Compound & Symmetry & Theory & Result \\
\hline
TaRuAu & I4mm & r²SCAN & N(E$_{F}$) with SOC 0.08 per eV per atom \\
rhombohedral Ce$_{2}$CS & R$\bar{3}$m & HSE06 & theoretical minimum vertical gap between the valence and conduction bands 0.09 eV \\